DFT results

Task: estimate the r2SCAN with HSE06 band edges result for phosphorus on the sulfur site in copper silver sulfide (AgCuS) (space group Pnma) (in the growth that favours it most).
Answer: formation energy at the VBM for charge state 0 1.73 eV and formation energy at the VBM for charge state -1 1.77 eV

Task: estimate the r2SCAN+rVV10 with HSE06 band edges result for the indium vacancy in indium(II) sulfide (InS) (space group R3m) (site 3a at 0 0 0, in the growth that favours it most) (remark: further charges may be stable).
Answer: formation energy at the VBM for charge state +1 3.13 eV, formation energy at the VBM for charge state 0 3.07 eV, formation energy at the VBM for charge state -1 3.14 eV, formation energy at the VBM for charge state -2 5.10 eV and formation energy at the VBM for charge state -3 6.80 eV

Task: estimate the r2SCAN+rVV10 with HSE06 band edges result for a bismuth interstitial in bismuth tellurium iodide (BiTeI) (space group P21/m) (in equilibrium with the phases into which the crystal would decompose) (remark: further charges may be stable; From another starting structure this defect rearranged the whole cell, so a lower form exists, its energies are upper limits, and its levels may be wrong).
Answer: formation energy at the VBM for charge state +3 -1.39 eV

Task: estimate the r2SCAN with HSE06 band edges result for a copper interstitial in NbCuS3 (space group Pnma) (in the growth that favours it most).
Answer: formation energy at the VBM for charge state +1 0.00 eV and formation energy at the VBM for charge state 0 0.95 eV